Simulation summary

r2SCAN+U predicts that Mg2Ni3O5 (Immm) has a MFP above which phonons contribute half of κL at 300 K from the Boltzmann transport equation with r²SCAN+U of 270.3 nm and a 4ph share of the scattering rate of heat-carrying phonons (r2SCAN+U, 300 K) of 5.04 %.
r2SCAN+U gives monoclinic BaMn(AsO4)2 (No. 12) a MFP above which phonons contribute half of κL at 300 K from the Boltzmann transport equation with r²SCAN+U of 3.0 nm and a four-phonon scattering fraction for heat-carrying modes at 300 K from the Boltzmann transport equation with r2SCAN+U of 20.0 %.